Computed values

LDA gives Co3FeNi2 (space group Cmmm, No. 65) (remark: doubtful: it includes the strain energy of another functional's geometry) a heat of formation of 0.0 eV/atom.
HSE06 predicts that CsTaB2O6 (space group Pmn21) has a heat of formation of -2.7 eV/atom.
r2SCAN+rVV10 gives Ba2S2Se2Ta (space group I4/mmm, No. 139) a heat of formation of -1.9 eV/atom.
r2SCAN predicts that AsCV3 (space group Cmcm, No. 63) has a heat of formation of -0.6 eV/atom.
r2SCAN gives Cu2C (space group P-3m1) a heat of formation of 0.1 eV/atom.
MS0 gives F2O6P2Zr (space group P-3m1, No. 164) (remark: doubtful: it includes the strain energy of another functional's geometry) a heat of formation of -2.9 eV/atom.
r2SCAN+rVV10 predicts that HfTa2Te6 (space group C2/m, No. 12) has a heat of formation of -0.6 eV/atom.
AM05 predicts that 2-MnP4 has a heat of formation of -0.5 eV/atom.
r2SCAN gives BeLiN (space group P2_1/c, No. 14) a heat of formation of -1.0 eV/atom.
r2SCAN predicts that Ga3H4K4MnO12 (space group P-4, No. 81) has a heat of formation of -1.6 eV/atom.
r2SCAN predicts that La2ZnO4 (space group C2/m) has a heat of formation of -3.1 eV/atom.
r2SCAN+rVV10 gives Br4EuSr (space group P2/m, No. 10) a heat of formation of -2.3 eV/atom.
r2SCAN gives AlCSiY2 (space group P2_1/m, No. 11) a heat of formation of -0.6 eV/atom.
r2SCAN+rVV10 gives AsPSr3 (space group P2_1/c, No. 14) a heat of formation of -1.3 eV/atom.
optB86b-vdW predicts that ClScTe (space group Pmmn, No. 59) has a heat of formation of -1.7 eV/atom.
r2SCAN gives Ba2Cu3NdO6 (space group P4/mmm, No. 123) a heat of formation of -2.1 eV/atom.